DFT results

We ran DD-RSH-CAM on a substitutional Zr impurity at the Lu site in rhombohedral Ba3Lu4O9 (R3, rhombohedral) (3a site at (0, 0, 0.3)) (remark: further charges may be stable) and found that its zero-phonon line energy E_ZPL for capture of a hole by the defect with charge 0 is 5.50 eV, its relaxation energy for hole capture in charge state 0 is 0.84 eV, its average phonon energy ⟨ħω⟩ for hole trapping at a defect of charge 0 is 45 meV, its lower-bound Huang-Rhys factor for capture of a hole by the defect with charge 0 is 18.6, its classical energy barrier for hole capture by multiphonon emission at charge 0 is 6.49 eV and its PL band maximum ħω_max for radiative capture of a VBM hole in charge state 0 is 4.67 eV.

When monoclinic TiRhCu (C2/c, monoclinic) (+3% isotropic strain within the (010) plane) is calculated with MACE-MPA-0 (machine-learned potential) (remark: without LO-TO splitting), the highest optical phonon frequency at Γ is 242 cm^-1.

When CdInPS (R3m) (at 600 K) is calculated with r2SCAN+rVV10, the lattice thermal conductivity κL is 6.9 W/mK, the isotopically pure lattice thermal conductivity is 6.9 W/mK, the κL at 100 nm grain size is 3.8 W/mK, the phonon thermal diffusivity is 4.3 mm²/s, the CV is 1.60 MJ/(m³ K) and the heat-capacity-weighted mean anharmonic linewidth relative to frequency (%) is 1.8.

When orthorhombic Y5Sn11 (Immm, orthorhombic) is calculated with r2SCAN meta-GGA, the compression modulus is 63 GPa.

When rhombohedral Bi5Ga3Cl12 (R-3c, rhombohedral) is calculated with r2SCAN+rVV10, the E_above_hull is 0.0 meV per atom, the cohesive energy is 2.96 eV/atom, the ρ is 4.67 g/cm³ and the energy of formation including the spin-orbit interaction is -1.090 eV/atom.

When Hf3Se (Cmcm) is calculated with r2SCAN meta-GGA, the ρ is 12.76 g/cm³, the mean distance to the closest neighbouring atom is 2.752 Å, the a is 3.567 Å, the cell parameter along the b axis is 10.23 Å, the cell parameter along the c axis is 8.766 Å and the avg. 1NN shell distance (Hf site) is 3.055 Å.

When monoclinic ordered AlSb0.25As0.75 (P2_1, monoclinic) is calculated with PET-OMAD-S+D3(BJ) (machine-learned potential), the V/N is 21.4 Å^3/atom.

When tetragonal MoCrIr6 (P4/mmm, tetragonal) (-3% [100] uniaxial strain) is calculated with DFT (PBEsol), the density of states within about 0.2 eV of the Fermi energy is 0.652 states/eV per atom, the spin polarization around the Fermi energy is 39.48 %, the highest spin moment of any atom is 1.893 Bohr magnetons, the strain energy is 26.45 meV per atom and the uniaxial stress (tension positive) is -20.98 GPa.

When cubic LiEu4B3N6 (Im-3m, cubic) is calculated with r2SCAN meta-GGA, the shear elastic modulus is 42.2 GPa, the Young modulus is 108 GPa, the Poisson's ratio (μ) is 0.28, the ρ is 6.18 g/cm³, the B is 82.4 GPa and the AU is 0.01. In the lab, it shows a density of 5.93 g/cm³ (cubic, X-ray density).

When orthorhombic AgPtPS2 (Cmc2_1, orthorhombic) is calculated with r2SCAN meta-GGA, the maximum polar LO phonon wavenumber is 520 cm^-1.

When monoclinic ordered Zr0.6Ti0.4Se2 (C2/m, monoclinic) is calculated with rev-vdW-DF2, the E_f is -1.27 eV/atom.

When the (001) surface of BaCu2ThS4 (C2/m) is calculated with r2SCAN meta-GGA, the valence band maximum below the vacuum level is 2.54 eV.

We ran r2SCAN+rVV10 on monoclinic CaAl2I8 (C2/m, monoclinic) and found that its E_above_hull is 10 meV per atom, its cohesive energy is 2.98 eV/atom, its ρ is 4.01 g/cm³ and its energy of formation including the spin-orbit interaction is -1.026 eV/atom.

When tetragonal Ga2PN (P4/mmm, tetragonal) (-2.4% isotropic strain within the (001) plane) is calculated with r2SCAN meta-GGA, the lowest zone-center optical phonon frequency (negative if imaginary) is -264.6 cm^-1.

When an oxygen divacancy in quartz (silicon dioxide) (P3_221, trigonal) is calculated with HSE06 hybrid DFT, the total magnetic moment in charge state 0 is 0 Bohr magnetons and the total magnetic moment in charge state -1 is 1 Bohr magnetons.

We ran r2SCAN meta-GGA on tetragonal Hf4ZnGe (P4/mcc, tetragonal) and found that its shortest Ge–Ge distance is 2.62 Å, its shortest Zn–Zn distance is 2.62 Å and its Hf–Ge nearest-neighbor distance is 2.84 Å.